Q: What does DFT-HSE06 give for LaAu$_{2}$Cu$_{2}$ (space group I4/mmm, No. 139)?
A: The conventional cell volume is 201.8 Å³, the number of formula units Z is 2 and the volume per atom is 20.18 Å³.

Q: What does DFT-r2SCAN give for PdSe$_{2}$ (space group C2/c, No. 15)?
A: The cell volume (12 atoms) is 252.1 Å³.

Q: What does r²SCAN+U give for Mg$_{4}$NiMn$_{3}$O$_{8}$ (space group C2/m, No. 12)?
A: The cell volume V (32 atoms) is 317.1 Å³.

Task: estimate the DFT-r2SCAN result for PdPtGe (space group Pm, No. 6).
Answer: cell volume (9 atoms) 137.6 Å³

Task: estimate the DFT-r2SCAN result for LiPoO$_{2}$Br (space group P2$_{1}$/m, No. 11).
Answer: volume of the conventional unit cell 187.3 Å³ and number of atoms in the cell 10

Q: What does DFT (LDA) give for Mo3Al (space group Cmcm)?
A: The cell volume V (16 atoms) is 237.6 Å³.

Q: What does DFT-PBE give for Pd$_{4}$Bi$_{3}$Sb (space group P-6m2, No. 187)?
A: The unit cell volume is 185.0 Å³ and the number of formula units Z is 1.

Q: What does DFT-r2SCAN give for Y$_{6}$Cu$_{23}$ (space group Fm-3m, No. 225)?
A: The volume of the unit cell (116 atoms) is 1754 Å³.

Task: estimate the DFT-PBEsol result for BaIrPdO$_{6}$ (space group P312, No. 149).
Answer: unit cell volume (9 atoms) 134.0 Å³

Task: estimate the optB88-vdW result for Y$_{2}$CuAgC (space group P4/mmm, No. 123).
Answer: unit cell volume (5 atoms) 95.46 Å³

Q: What does r²SCAN+D3(BJ) give for KInIBr$_{2}$ (space group P1, No. 1)?
A: The cell volume V is 377.9 Å³ and the number of atoms in the cell is 10.

Task: estimate the r²SCANh result for ordered Ga$_{0.5}$Al$_{0.5}$P (space group P3m1, No. 156).
Answer: unit cell volume (4 atoms) 81.52 Å³

Q: What does DFT-HSE06 give for ordered OsSi$_{0.5}$Ge$_{0.5}$ (space group P2$_{1}$, No. 4)?
A: The volume of the conventional unit cell is 112.0 Å³ and the number of atoms in the cell is 8.

Task: estimate the rVV10 result for MnPSe4 (space group P-1).
Answer: cell volume (6 atoms) 130.7 Å³

Q: What does DFT-r2SCAN give for BaGaSbO (space group R3m)?
A: The unit cell volume (hexagonal axes, Z = 3) is 314.8 Å³ and the volume per atom is 26.23 Å³.

Task: estimate the DFT-PBEsol result for In3CuSn (space group Cm).
Answer: unit-cell volume 227.4 Å³, number of atoms in the cell 10 and volume per atom 22.74 Å³

Task: estimate the r²SCAN+rVV10 result for Be5Te4S (space group I-4).
Answer: unit cell volume (20 atoms) 411.2 Å³

Task: estimate the optB88-vdW result for HgGeCl$_{6}$ (space group R-3, No. 148).
Answer: volume of the unit cell (hexagonal axes) 572.2 Å³ and number of atoms in the cell 24

Q: What does DFT-PBEsol give for BAlNP (space group R3m, No. 160)?
A: The volume of the unit cell (hexagonal axes) is 137.3 Å³ and the number of atoms in the cell is 12.

Task: estimate the DFT-r2SCAN result for NpCo$_{2}$Ge$_{2}$ (space group I4/mmm, No. 139).
Answer: conventional cell volume (10 atoms) 162.5 Å³

Task: estimate the PW91 result for SrI$_{2}$ (space group Fm-3m, No. 225).
Answer: volume of the conventional unit cell (12 atoms) 523.9 Å³

Q: What does DFT-r2SCAN give for Sr2Cu4GeAs3 (space group P-4m2)?
A: The volume of the unit cell is 184.9 Å³ and the number of formula units Z is 1.

Task: estimate the DFT-r2SCAN result for Pt6CdSn (space group P4/mmm).
Answer: volume of the unit cell (Z = 1) 129.2 Å³ and volume per atom 16.15 Å³

Task: estimate the DFT-r2SCAN result for C15 HfV$_{2}$.
Answer: unit cell volume (24 atoms) 387.5 Å³